Calculated properties

Compound	Symmetry	Functional	net spin moment [Bohr magnetons per atom]
cubic Hf2PtRu	Fm-3m, #225	r²SCAN	0.05